r2SCAN meta-GGA predicts that Gd3K2RbS6 (C2/m, #12) (remark: another spin order may be lower) has a total spin moment per formula unit of 21.0 μB.
r2SCAN meta-GGA gives Na2Mn2MoN4 (I-42m) a total spin moment per formula unit of 0.00 μB.
DFT (PBEsol) gives CrRb3Te4 (I-43m, #217) (remark: another spin order may be lower) a total spin moment per formula unit of 1.00 μB.
r2SCAN+U+rVV10 gives Cl7CrCs3 (P21/c, #14) a total spin moment per formula unit of 2.00 μB.
HSE06 hybrid DFT gives BaCoO8Te2 (C2/m, #12) (remark: other calculations of this phase find no net moment) a total spin moment per formula unit of 3.0 μB.
r2SCAN meta-GGA predicts that AsClCu (P-3m1, #164) has a total spin moment per formula unit of 0.00 μB.
r2SCAN meta-GGA gives BiLi2PuS4 (P2/m, #10) a total spin moment per formula unit of 0.00 μB.
r2SCAN meta-GGA predicts that BiInOSc4 (Cmcm, #63) has a total spin moment per formula unit of 1.71 μB.